Crystal, Space group, Theory, Result
tetragonal ZrNb2O5, I-4m2, r²SCAN, cell volume 627.4 Å³; number of atoms in the cell 48
tetragonal Sr2HfSnO6, I4/m, LDA, conventional cell volume (20 atoms) 259.3 Å³
monoclinic Cd2As3At, C2/c, r²SCAN+rVV10, volume of the unit cell 648.7 Å³; number of atoms in the cell 24; volume per atom 27.03 Å³
monoclinic SrLaCuSbO6, Pc, r²SCAN, cell volume V (20 atoms) 257.6 Å³